{"compound": "anatase IrO2", "space_group": "I41/amd", "method": "PET-MAD-S 1.6 (machine-learned potential)", "unit cell volume [Å³]": 144.9, "number of atoms in the cell": 12}
{"compound": "Sn3WS2Se3", "space_group": "No. 156", "method": "optB88-vdW", "unit cell volume (Z = 1) [Å³]": 220.5, "volume per atom [Å³]": 24.50}